First-principles data

Na2Mg5Al18O32F2 [C2/m] was studied in DFT (r2SCAN), where its net magnetic moment equals 0.00 μB/formula unit.
Within DFT (PBE), EuPSe₃ [P2₁/c] is found to have a net magnetic moment of 7.0 μB/formula unit.
Within r2SCAN+rVV10, WO3 [P31c] is found to have a net magnetic moment of 0.00 μB/formula unit.
Within v2-sregTM, the Ta-Mn-In compound TaMn₂In [P4/mmm] (remark: another spin order may be lower) is found to have a net magnetic moment of 1.92 μB/formula unit.